| Crystal | Space group | Theory | Net moment [μB per formula unit] |
|---|---|---|---|
| CoWSi | Cmcm | PBE | 0.00 |